First-principles data

compound & symmetry & functional & result & experiment \\
\hline
TiCaSrO$_{4}$ & I4mm & r2SCAN & electronic permittivity 4.60; refractive index 2.14; birefringence 0.035; reflectance below the gap 0.132; electronic polarisability 11.8 Å³ per formula unit; highest polar longitudinal frequency 774 cm-1 & - \\
paraelectric antimony sulfoiodide & Pnma & HSE06 & electronic permittivity 8.68; refractive index 2.95; birefringence 0.933; reflectance below the gap 0.243; electronic polarisability 15.5 Å³ per formula unit & SbSI (phase not stated): electronic permittivity = 10 (along c, 295 K), refractive index = 2.7 (least principal value) \\
BaCaVO$_{9}$P$_{2}$ & P2$_{1}$/c & r2SCAN+U and HSE06 & electronic permittivity 2.98; ionic permittivity 7.18; refractive index 1.73; birefringence 0.024; reflectance below the gap 0.071; electronic polarisability 17.3 Å³ per formula unit & - \\
Mg$_{2}$OSe & Pmmn & HSE06 & electronic permittivity 4.71; refractive index 2.17; birefringence 0.124; reflectance below the gap 0.136; electronic polarisability 7.96 Å³ per formula unit & - \\
Cu$_{2}$WSe$_{4}$ (copper tungsten selenide) & I$\bar{4}$2m & HSE06 & electronic permittivity 6.67; refractive index 2.58; birefringence 0.311; reflectance below the gap 0.195; electronic polarisability 25.7 Å³ per formula unit & - \\
NaP$_{4}$N$_{7}$ & C2/c & r2SCAN & electronic permittivity 3.94; ionic permittivity 4.51; refractive index 1.98; birefringence 0.059; reflectance below the gap 0.109; electronic polarisability 15.6 Å³ per formula unit & - \\
Al2CO & P-4m2 & HSE06 & electronic permittivity 4.91; refractive index 2.21; birefringence 0.178; reflectance below the gap 0.143; electronic polarisability 5.99 Å³ per formula unit & Al2CO (hexagonal, P63mc): refractive index = 2.16 (at 589 nm, along c) \\
SnHgTl$_{2}$Se$_{4}$ & I$\bar{4}$2m & r2SCAN and r2SCAN+rVV10 & electronic permittivity 9.26; ionic permittivity 17.5; refractive index 3.04; birefringence 0.233; reflectance below the gap 0.255; electronic polarisability 39.1 Å³ per formula unit & - \\